DFT results

Ba2ScIrO6 in Fm-3m, cubic
functional: r2SCAN
Ba 5d partial density of states at the Fermi level per eV per Ba atom: 0.050
Sc 3d partial density of states at the Fermi level per eV per Sc atom: 0.097
Ir 5d partial density of states at the Fermi level per eV per Ir atom: 1.48
O 2p partial density of states at the Fermi level per eV per O atom: 0.18

Ni2RhPt8 in C2/m
functional: r2SCAN
Ni 3d partial density of states at the Fermi level per eV per Ni atom: 1.06
Rh 4d partial density of states at the Fermi level per eV per Rh atom: 1.56
Pt 5d partial density of states at the Fermi level per eV per Pt atom: 0.91

FeSnRuO6 in P4_2nm, tetragonal
functional: r2SCAN+U
Fe 3d partial density of states at the Fermi level per eV per Fe atom: 0.003
Sn 5s partial density of states at the Fermi level per eV per Sn atom: 0.001
Sn 5p partial density of states at the Fermi level per eV per Sn atom: 0.00
Ru 4d partial density of states at the Fermi level per eV per Ru atom: 0.080
O 2p partial density of states at the Fermi level per eV per O atom: 0.025

PbMnIn4S8 in R3m
functional: r2SCAN
Pb 6s partial density of states at the Fermi level per eV per Pb atom: 0.17
Pb 6p partial density of states at the Fermi level per eV per Pb atom: 0.025
Mn 3d partial density of states at the Fermi level per eV per Mn atom: 0.14
In 5s partial density of states at the Fermi level per eV per In atom: 0.035
In 5p partial density of states at the Fermi level per eV per In atom: 0.011
S 3p partial density of states at the Fermi level per eV per S atom: 0.11

LuPd2Si2 in I4/mmm, tetragonal
functional: r2SCAN
Lu 5d partial density of states at the Fermi level per eV per Lu atom: 0.56
Lu 4f partial density of states at the Fermi level per eV per Lu atom: 0.002
Pd 4d partial density of states at the Fermi level per eV per Pd atom: 0.32
Si 3p partial density of states at the Fermi level per eV per Si atom: 0.31

SrIrSn2 in Cmcm, orthorhombic
functional: r2SCAN
Sr 4d partial density of states at the Fermi level per eV per Sr atom: 0.31
Ir 5d partial density of states at the Fermi level per eV per Ir atom: 0.50
Sn 5s partial density of states at the Fermi level per eV per Sn atom: 0.073
Sn 5p partial density of states at the Fermi level per eV per Sn atom: 0.33

La2FeZnN in P4/mmm, tetragonal
functional: r2SCAN
La 5d partial density of states at the Fermi level per eV per La atom: 0.48
La 4f partial density of states at the Fermi level per eV per La atom: 0.070
Fe 3d partial density of states at the Fermi level per eV per Fe atom: 0.30
Zn 3d partial density of states at the Fermi level per eV per Zn atom: 0.008
N 2p partial density of states at the Fermi level per eV per N atom: 0.038

TiSnBi in Fddd, orthorhombic
functional: r2SCAN
Ti 3d partial density of states at the Fermi level per eV per Ti atom: 0.87
Sn 5s partial density of states at the Fermi level per eV per Sn atom: 0.023
Sn 5p partial density of states at the Fermi level per eV per Sn atom: 0.36
Bi 6s partial density of states at the Fermi level per eV per Bi atom: 0.019
Bi 6p partial density of states at the Fermi level per eV per Bi atom: 0.31

Zr3Ni2AuAl3 in P-62m, hexagonal
functional: r2SCAN
Zr 4d partial density of states at the Fermi level per eV per Zr atom: 0.71
Ni 3d partial density of states at the Fermi level per eV per Ni atom: 0.42
Au 5d partial density of states at the Fermi level per eV per Au atom: 0.061
Al 3p partial density of states at the Fermi level per eV per Al atom: 0.20

Ti3Fe in Cmcm
functional: r2SCAN
Ti 3d partial density of states at the Fermi level per eV per Ti atom: 1.07
Fe 3d partial density of states at the Fermi level per eV per Fe atom: 0.58

NbMn in Pm-3m, cubic
functional: r2SCAN
Nb 4d partial density of states at the Fermi level per eV per Nb atom: 0.18
Mn 3d partial density of states at the Fermi level per eV per Mn atom: 0.30

CuAmOSe in P4/nmm, tetragonal
functional: r2SCAN
Cu 3d partial density of states at the Fermi level per eV per Cu atom: 0.25
Am 6d partial density of states at the Fermi level per eV per Am atom: 0.053
Am 5f partial density of states at the Fermi level per eV per Am atom: 0.97
O 2p partial density of states at the Fermi level per eV per O atom: 0.13
Se 4p partial density of states at the Fermi level per eV per Se atom: 0.38